r²SCAN run on UTlO3F (P2_1/m) finished: electric field gradient V_zz at Tl = -2.62 ×10²¹ V/m², electric field gradient asymmetry η at the thallium nucleus = 0.40, electric field gradient V_zz at U = 53.1 ×10²¹ V/m², electric field gradient asymmetry η at the uranium nucleus = 0.03, electric field gradient V_zz at F = -3.19 ×10²¹ V/m², electric field gradient asymmetry η at the fluorine nucleus = 0.94
r²SCAN run on AuTiZrN (Cmcm) finished: absolute value of the nuclear quadrupole coupling constant of titanium = 4.30 MHz, highest-frequency Ti NQR line = 0.900 MHz, electric field gradient V_zz at N = -0.62 ×10²¹ V/m², electric field gradient asymmetry η at the nitrogen nucleus = 0.90, absolute value of the nuclear quadrupole coupling constant of nitrogen = 0.306 MHz, highest-frequency N NQR line = 0.298 MHz
r2SCAN+U run on Al5Fe3O12 (C2/m) finished: net magnetization = 0.0 μB/atom
r2SCAN+rVV10 run on InPo (P6_3/mmc) finished: volume = 38 A^3/atom
r2SCAN+rVV10 run on ZnGeAs2(110) on top of SiGe(110) finished: interfacial work of separation = 2.33 J m⁻², minimum distance across the interface = 2.36 Å
DD-r2SCANH run on Rb2MoOCl5 (I4mm) finished: calculated E_g = 4.6 eV
r²SCAN run on Nb2CuO6 (C2/m) finished: net magnetization = 0.0 μB/atom
r²SCAN run on Zr5Al3 (I4/mcm) finished: logarithmic volume derivative of the magnetic moment = 1.00, hydrostatic bulk modulus = 107 GPa